We ran PBEsol on lithium tin telluride (Li3SnTe) in P4/nmm and found that its unit-cell volume (10 atoms) is 214.8 Å³.
We ran PBEsol on InAlO3 in Cm and found that its cell volume is 222.1 Å³ and its number of atoms in the cell is 20.
We ran SevenNet-0 (machine-learned potential) on intermetallic ZrAu2Ga in Fm-3m and found that its volume of the conventional unit cell (Z = 4) is 300.0 Å³.
We ran mBEEF on rubidium palladium cadmium chloride (Rb2PdCd2Cl8) in C2/m and found that its unit cell volume is 742.0 Å³ and its number of formula units Z is 2.
We ran PET-OMAD-S (machine-learned potential) on lithium copper arsenide (Li2CuAs) in P63/mmc and found that its volume of the unit cell (Z = 2) is 116.7 Å³ and its volume per atom is 14.59 Å³.
We ran r2SCAN on yttrium niobium nitride (YNbN2) in P63/mmc and found that its unit cell volume (Z = 2) is 97.36 Å³.
We ran PET-OMat-S (machine-learned potential) on intermetallic Y3RuZn2 in P4/mmm and found that its conventional cell volume is 131.3 Å³ and its number of formula units Z is 1.
We ran PBEsol on Ge7C in P-43m and found that its unit cell volume (Z = 1) is 159.9 Å³.
We ran r2SCAN on Be2Lu2SiO7 in P-421m and found that its unit-cell volume is 243.8 Å³, its number of formula units Z is 2 and its volume per atom is 10.16 Å³.
We ran r2SCAN on NaCl-type LaSb and found that its volume of the conventional unit cell (Z = 4) is 282.3 Å³.
We ran PBEsol on aluminum scandium indium nitride (AlSc2InN4) in P2/m and found that its cell volume is 87.05 Å³ and its number of formula units Z is 1.
When Al5In2P3Sb4 in R3m is calculated with PBEsol, the volume of the conventional unit cell (hexagonal axes, 42 atoms) is 1120 Å³.
We ran LDA on intermetallic V2NiIn5 in P4/mbm and found that its unit cell volume (16 atoms) is 279.7 Å³ and its volume per atom is 17.48 Å³.
We ran rVV10 on AuAsS2 in Pm and found that its volume of the conventional unit cell is 97.84 Å³, its number of atoms in the cell is 4 and its volume per atom is 24.46 Å³.
When C13H14BrCuN3O6 in P-1 is calculated with r2SCAN+rVV10, the unit cell volume is 734.2 Å³ and the number of atoms in the cell is 76.
We ran PBEsol on intermetallic RbK2Bi in Fm-3m and found that its cell volume (Z = 4) is 641.0 Å³ and its volume per atom is 40.06 Å³.